First-principles data

r2SCAN+rVV10 predicts that CsGaS3 (P21/c) has an electron m* (∥ b) of 1.6 m0, a m_e* (5° from [101̄]) of 1.9 m0 and a m_e* (5° from [101]) of 3.2 m0. WC gives rhombohedral copper(III) fluoride (R3̄c) an average volume per atom of 11.0 Å³/atom. r2SCAN+U+rVV10 predicts that trigonal indium tin vanadium bromide (InSnVBr₆) (P312) has an EFG V_zz (V) of -0.39 ×10²¹ V/m², a V quadrupolar asymmetry parameter η_Q of 0.01, a V NQCC (absolute value) of 0.497 MHz, a V NQR frequency ν_NQR (highest line) of 0.106 MHz, an EFG V_zz (Br) of -22.2 ×10²¹ V/m² and a Br quadrupolar asymmetry parameter η_Q of 0.56. r2SCAN+rVV10 predicts that orthorhombic potassium sodium palladium telluride (KNaPdTe₂) (Cmc2₁) has a mean K Bader volume of 21.1 Å³, a mean Na Bader volume of 11.2 Å³, a mean Pd Bader volume of 26.2 Å³ and a mean Te Bader volume of 44.8 Å³. HSE06 hybrid DFT predicts that tetragonal potassium barium tantalum oxide (K₂BaTa₂O₇) (I4/mmm) (at p = 16 GPa) has a wavenumber of the lowest-lying optical phonon at the Brillouin zone centre (negative if imaginary) of 76.77 1/cm. r2SCAN with HSE06 band edges predicts that titanium at an interstitial site in zinc-blende gallium arsenide (remark: further charges may be stable) has a (+1/+2) defect level above the top of the valence band of 0.44 eV and a (+1/+2) defect level below the bottom of the conduction band of 0.91 eV. r2SCAN meta-GGA predicts that Zr2GeN (P63/mmc) has a wavelength of the dip in reflectivity of 630 nm and a R_min at the reflectivity dip of 51 %. HSE06 hybrid DFT gives Y2ScSb3 (C2/m) a calculated band gap with SOC of 0.00 eV.